Task: estimate the DFT (PBEsol) result for C1 Hf1 N2 Ta2 (#156).
Answer: lowest optical phonon frequency at Γ (imaginary shown as negative) 99.97 cm^-1